We ran r2SCAN+DMFT at 600 K, paramagnetic on alpha-copper(II) arsenate (P2$_{1}$/c) and found that its largest single-axis instantaneous local moment from dynamical mean-field theory is 0.95 Bohr magnetons and its maximum single-axis long-lived local moment of the paramagnetic phase from DMFT is 0.89 Bohr magnetons.

When α-copper(II) orthovanadate (P-1) is calculated with r2SCAN+DMFT at 600 K, paramagnetic, the largest single-axis instantaneous local moment from dynamical mean-field theory is 0.94 Bohr magnetons and the maximum single-axis long-lived local moment of the paramagnetic phase from DMFT is 0.80 Bohr magnetons.

When vanadium monoxide (VO) (Cmcm) is calculated with r2SCAN+DMFT at 600 K, paramagnetic, the largest single-axis instantaneous local moment from dynamical mean-field theory is 2.92 Bohr magnetons, the maximum single-axis long-lived local moment of the paramagnetic phase from DMFT is 2.80 Bohr magnetons and the PM-phase electronic gap within DMFT is 2.1 eV.

When lithium actinium vanadium oxide (Li$_{2}$AcV$_{2}$O$_{6}$) (I4/mmm) is calculated with PBEsol+DMFT at 600 K, paramagnetic, the largest single-axis instantaneous local moment from dynamical mean-field theory is 1.72 Bohr magnetons, the maximum single-axis long-lived local moment of the paramagnetic phase from DMFT is 1.18 Bohr magnetons and the energy gap from paramagnetic DMFT is 0.0 eV.